| crystal | symmetry | system | method | frequency below which heat is carried (50%) [cm-1] | frequency below which heat is carried (90%) [cm-1] |
|---|---|---|---|---|---|
| Sr2Mn2SnO8 | C2/m | at 600 K | r2SCAN+U | 70 | 209 |
| Al2 Cr1 In1 S6 | C2/c | T/K = 300 | r²SCAN | 46 | 130 |
| Ca4 N2 S1 | Cmcm | T/K = 300 | r²SCAN | 84 | 218 |
| La3 N2 Sb1 | Pmmn | T/K = 600 | r²SCAN | 59 | 184 |
| SrCaSi | Pnma | at 600 K | r²SCAN | 46 | 164 |
| sodium yttrium orthosilicate | Pnma | T/K = 300 | r²SCAN | 70 | 168 |
| tetradymite (Bi2Te2S) | - | T/K = 300 | r2SCAN+rVV10 | 28 | 106 |
| As4 Ga2 Mg1 Sn1 | I-42m | T/K = 600 | r2SCAN+rVV10 | 42 | 107 |
| La2O2S | P63/mmc | at 600 K | r²SCAN | 60 | 137 |
| Bi1 Sb1 Te3 | R3m | T/K = 300 | r2SCAN+rVV10 | 27 | 88 |
| lithium ferrite | P4332 | T/K = 600 | r2SCAN+U | 52 | 105 |
| spinel cobalt manganite | - | T/K = 300 | r2SCAN+U | 75 | 224 |
| vanadyl selenite | P21/c | T/K = 600 | r2SCAN+U | 75 | 767 |
| Bi1 O4 Ru1 | C2/c | T/K = 300 | r²SCAN | 54 | 251 |
| B2 Ge1 Mn1 O6 | R-3 | T/K = 300 | r2SCAN+U | 99 | 238 |
| ZnS | P3m1 | at 300 K | r²SCAN | 61 | 112 |
| Ba4NiSbO8 | Cmmm | at 600 K | r2SCAN+U | 52 | 219 |
| rock salt tantalum carbide | Fm-3m | T/K = 300 | r²SCAN | 117 | 150 |
| B2 Se6 Sr3 | C2/c | T/K = 600 | r2SCAN+rVV10 | 36 | 81 |
| zircon-type scandium phosphate | - | T/K = 300 | r²SCAN | 126 | 290 |
| beta-hafnium molybdate | - | T/K = 600 | r²SCAN | 66 | 672 |
| chalcopyrite CuAlS2 | I-42d | at 300 K | r²SCAN | 33 | 67 |
| Ga1 Li1 O8 Rh4 | F-43m | T/K = 300 | r²SCAN | 75 | 149 |
| Ca2 In2 S5 | P-3m1 | T/K = 600 | r2SCAN+rVV10 | 64 | 122 |